We ran DFT-LDA on TaVSi2As2 (P4mm) and found that its DOS within ~0.4 eV of E_F is 0.305 states/eV per atom.

When Ac2SeS2 (#164) is calculated with r2SCAN+rVV10, the effective mass of holes in the a–b plane is 0.95 mₑ and the c-axis hole mass m_h,c is 0.46 mₑ.

We ran r2SCAN meta-GGA on K2UAs2O9 (#59) and found that its number of electrons in occupied 4s states per As atom is 0.5, its normalized first moment of the occupied As 4s projected density of states about the VBM is -8.12 eV, its number of electrons in occupied 4p states per As atom is 1.2, its normalized first moment of the occupied As 4p projected density of states about the VBM is -4.35 eV, its number of electrons in occupied 2p states per O atom is 4.8 and its normalized first moment of the occupied O 2p projected density of states about the VBM is -2.08 eV.

When Cu2ZnGeS3Te (#8) (under +1.5% shear between [001] and [010]) is calculated with r2SCAN meta-GGA (remark: without LO-TO splitting), the maximum zone-center phonon frequency (no LO-TO splitting) is 351 cm⁻¹.

When Mn2CuAl3 (Cmmm) is calculated with r2SCAN meta-GGA, the magnetization M is 0.00 Bohr magnetons per atom.

We ran r2SCAN meta-GGA on Cu_Pt (site 2 of 3) in Sr2Pt4Zn3Al (#115) (Cu doping level: 12.5%) and found that its cell length a is 4.271 Å, its unit cell dimension c is 10.61 Å, its ⟨d⟩ from the doped site to its 4 NNs is 2.495 Å and its relative variation of the volume per atom is -0.185 %.

When Zr3NbC4 (Cmmm) is calculated with DFT (PBEsol), the λ_e-ph is 0.428 and the electron mean free path (EMFP) at 300 K is 8.158 nm.

We ran r2SCAN+rVV10 on wurtzite magnesium selenide (#186) and found that its cell volume per atom is 26.0 Å3/atom.